DFT results

| crystal | space group | theory | remark | result |
|---|---|---|---|---|
| CrMoN2 | P-6m2 | MACE-MPA-0 (machine-learned potential) | not the ground state | unit cell volume (Z = 1) 38.18 Å³ |
| Rb₂CaVF₆ | Fm3̄m | r2SCAN+U | - | cell volume V 640.4 Å³; number of atoms in the cell 40 |
| ZrCoGe2Si2 | C2 | r2SCAN+rVV10 | - | volume of the conventional unit cell 181.9 Å³; number of formula units Z 2 |
| Y3UN4 | I4/mmm | r2SCAN | - | cell volume 234.7 Å³; number of formula units Z 2 |
| BaAl₂O₃(TeO₃) | P1̄ | r2SCAN | - | unit cell volume (Z = 8) 1177 Å³ |
| InGa₃P₃As | Amm2 | MACE-MPA-0+D3(BJ) (machine-learned potential) | - | unit-cell volume 356.5 Å³; number of formula units Z 2 |
| CdS | Cmc2₁ | LDA | - | cell volume V (Z = 4) 191.9 Å³ |
| InGa4PSb4 | I-4 | HSE06 | - | volume of the unit cell 559.6 Å³; number of atoms in the cell 20 |
| Fe₂Pt₃CoNi₂ | Pmm2 | SevenNet-0 (machine-learned potential) | - | cell volume 104.0 Å³; number of formula units Z 1 |
| SnPbSi₂O₈ | Pm | PBEsol | - | unit cell volume 124.4 Å³; number of formula units Z 1 |
| CrMnS4 | Cmmm | PBE | not the ground state | volume of the conventional unit cell (12 atoms) 209.3 Å³ |
| ordered Ca₂NCl₀.₅I₀.₅ | P6̄m2 | MACE-MPA-0+D3(BJ) (machine-learned potential) | - | cell volume V 162.8 Å³; number of atoms in the cell 8 |
| SiGe | Pmma | Tersoff (force field) | - | volume of the unit cell 85.10 Å³; number of formula units Z 2 |
| Ca2Mn2VO8 | C2 | PET-OMat-S (machine-learned potential) | - | unit cell volume (Z = 2) 316.1 Å³ |
| Rb₇TlGe₇SiTe₁₂ | R3 | r2SCAN+rVV10 | - | conventional cell volume (hexagonal axes, 84 atoms) 3019 Å³; volume per atom 35.94 Å³ |
| Ta₆VCrMn₈ | I4/mmm | PET-OMat-S (machine-learned potential) | - | cell volume 438.3 Å³; number of formula units Z 2 |
| ZrVS₄ | Cm | LDA | - | cell volume 215.9 Å³; number of formula units Z 2 |
| In4AlP4Bi | Cm | PBE | - | cell volume V 549.1 Å³; number of atoms in the cell 20; volume per atom 27.46 Å³ |
| ordered W₀.₈₇₅Mo₀.₁₂₅ | P4̄m2 | PET-OMAD-S (machine-learned potential) | - | unit cell volume (8 atoms) 127.2 Å³ |
| 2H-TaSe₂ | P6₃/mmc | rev-vdW-DF2 | - | cell volume 135.8 Å³; number of atoms in the cell 6; volume per atom 22.63 Å³ |
| Y₂ZnAl₆ | C2/m | HSE06 | - | unit cell volume 345.9 Å³; number of atoms in the cell 18 |
| RhCu3 | I4/mmm | PET-OMat-S (machine-learned potential) | - | volume of the unit cell (8 atoms) 100.4 Å³ |
| CaAu2 | I4/mmm | r2SCAN | - | conventional cell volume (Z = 2) 128.2 Å³; volume per atom 21.37 Å³ |
| Sc₂YAl₃O₉ | Cmmm | PBE | - | conventional cell volume (30 atoms) 300.4 Å³ |